Computed values

C15 ScNi2 by DFT (PBE) → unit cell volume 330.8 Å³, number of formula units Z 8
Hg2 K5 Te5 in C2/m, No. 12 by r2SCAN+rVV10 → unit cell volume 889.2 Å³, number of formula units Z 2
Ta2Se in P4/nmm by rev-vdW-DF2 → unit-cell volume 114.6 Å³, number of formula units Z 2
Ag3 Bi2 P1 S6 in P-3m1, No. 164 by DFT (PBE) → volume of the conventional unit cell 251.1 Å³, number of atoms in the cell 12
Ag3 Ga1 O5 Si1 in P-1, No. 2 by r2SCAN meta-GGA → volume of the conventional unit cell (Z = 4) 534.4 Å³, volume per atom 13.36 Å³
Al1 In1 O6 Sc2 in Cm, No. 8 by MACE-MPA-0 (machine-learned potential) → unit cell volume 239.6 Å³, number of formula units Z 2, volume per atom 11.98 Å³
alpha-Zr in P63/mmc by MACE-MPA-0 (machine-learned potential) → cell volume V (2 atoms) 46.93 Å³, volume per atom 23.47 Å³
MnP-type nickel germanide by DFT (PBE) → unit cell volume 109.6 Å³, number of formula units Z 4, volume per atom 13.71 Å³
CaPdZn2 in Pnma by r2SCAN meta-GGA → cell volume V (Z = 4) 304.2 Å³, volume per atom 19.01 Å³
Al1 Zr1 in P4/mmm, No. 123 by BEEF-vdW → volume of the unit cell (2 atoms) 38.65 Å³
Cd4 Pb1 Te5 in R3m, No. 160 by r2SCAN meta-GGA → unit-cell volume (hexagonal axes, Z = 3) 1124 Å³
Au1 La1 S2 in C2/m, No. 12 by r2SCAN+D3(BJ) → unit cell volume 220.3 Å³, number of atoms in the cell 8
La2 Mg1 O4 in I4/mmm, No. 139 by DFT (PBE) → unit cell volume 193.1 Å³, number of atoms in the cell 14
C1 Ni1 Sr1 in C2/m, No. 12 by r2SCAN meta-GGA → cell volume V (Z = 20) 1105 Å³
Si1 Ti3 in P63/mmc, No. 194 by r2SCAN meta-GGA → volume of the conventional unit cell 123.5 Å³, number of formula units Z 2, volume per atom 15.44 Å³
hexagonal niobium disilicide by DFT-LDA → unit cell volume (9 atoms) 128.7 Å³
α-Cs2MoO4 in Pnma by r2SCAN+U+rVV10 → unit cell volume (Z = 4) 625.8 Å³
Sn1 Te2 Zn1 in P3m1, No. 156 by PBEsol+D3(BJ) → unit-cell volume 241.4 Å³, number of atoms in the cell 8
CSi2 in Imm2 by r2SCAN meta-GGA → volume of the unit cell 154.8 Å³, number of atoms in the cell 12
Ga1 Hf1 Pt1 in P63/mmc, No. 194 by optB86b-vdW → cell volume (6 atoms) 100.4 Å³
La1 Lu2 O6 Sb1 in R32, No. 155 by SevenNet-0 (machine-learned potential) → unit cell volume (hexagonal axes, 30 atoms) 439.7 Å³, volume per atom 14.66 Å³
Cd3CoMn8O16 in C222 by PBE+U → unit cell volume 685.4 Å³, number of formula units Z 2, volume per atom 12.24 Å³
tantalum diboride (TaB2) in Pmmn, No. 59 by r2SCAN meta-GGA → cell volume V 62.88 Å³, number of formula units Z 2
As1 Ge1 N1 Sr2 in P21/m, No. 11 by HSE06 hybrid DFT → volume of the conventional unit cell 235.7 Å³, number of formula units Z 2
TiZr2Ta5Si4 in Cmm2 by MACE-MPA-0 (machine-learned potential) → unit cell volume (24 atoms) 404.7 Å³
Bi3 In2 in P1, No. 1 by r2SCAN+rVV10 → volume of the conventional unit cell (10 atoms) 314.5 Å³
Cd1 Mg1 Y6 Zn4 in P4/mmm, No. 123 by MACE-MPA-0 (machine-learned potential) → volume of the unit cell 291.0 Å³, number of formula units Z 1
ordered Ta0.5Nb0.5S2 in P-6m2, No. 187 by PBE+D3(BJ) → volume of the conventional unit cell 113.0 Å³, number of atoms in the cell 6
Cd1 Hg1 S2 in P-4m2, No. 115 by DFT-LDA → volume of the conventional unit cell 97.23 Å³, number of formula units Z 1
Co1 Ge1 Mn1 in P63mc, No. 186 by r2SCAN meta-GGA → unit cell volume (Z = 2) 76.92 Å³
Ag1 Br1 Cs2 in R3m, No. 160 by r2SCAN meta-GGA → unit cell volume (hexagonal axes, Z = 3) 618.9 Å³
Ca1 Mn1 Pb2 in I4/mmm, No. 139 by DFT (PBE) (remark: not the ground state) → cell volume 433.1 Å³, number of formula units Z 4